First-principles data

compound & space group & system & method & result \\
\hline
monoclinic Rh5RuSr3P6 & C2 & - & r2SCAN meta-GGA & ρ_calc 6.39 g/cm^3; ΔE vs. competing phases 22 meV atom⁻¹; cohesive energy 5.02 eV/atom; DOS at E_F 0.47 per eV per atom \\
trigonal BeMg2Cl6 (10-11) & P-31m & - & r2SCAN+rVV10 & surface energy per unit area 0.18 J/m^2 \\
3C-GeC & - & [111] axis strained uniaxially by +1.2% & r2SCAN meta-GGA & lowest optical-branch frequency at the BZ center (negative for an imaginary mode) 655.3 cm-1; average electronic part of the relative permittivity 7.614; long-wavelength index of refraction (isotropic average) 2.759; signed birefringence (n_ε − n_ω) 0.036 \\
tetragonal ReNaO4 & I4_1/a & - & CHGNet 0.3.0 (machine-learned potential) & cell volume per atom 14.9 Å^3/atom \\